ordered In0.5Ga0.5N (space group P-4m2, #115) | SevenNet-0 (machine-learned potential) | volume of the unit cell: 55.34 Å³ | number of atoms in the cell: 4 | volume per atom: 13.84 Å³
TbBiO2Cl2 (space group P4mm, #99) | r²SCAN+rVV10 | conventional cell volume (Z = 1): 104.9 Å³ | volume per atom: 17.48 Å³
ZrS2 (space group P42/nmc) | GGA-PBEsol | cell volume (6 atoms): 120.2 Å³
LaNi2P2 (space group I4/mmm, #139) | r²SCAN | unit cell volume (10 atoms): 154.4 Å³ | volume per atom: 15.44 Å³
Mg2PtAu3 (space group P4/mmm, #123) | r²SCAN | volume of the unit cell (Z = 1): 100.7 Å³ | volume per atom: 16.79 Å³
Ca4BiNbS8 (space group C2/m, #12) | GGA-PBE | cell volume V: 715.5 Å³ | number of formula units Z: 2
TiNbMo2 (space group Fm-3m, #225) | MACE-MPA-0 (machine-learned potential) | unit cell volume: 264.9 Å³ | number of formula units Z: 4 | volume per atom: 16.56 Å³
LuSbO4 (space group C2/m, #12) | SevenNet-l3i5 (machine-learned potential) | volume of the conventional unit cell (Z = 4): 362.1 Å³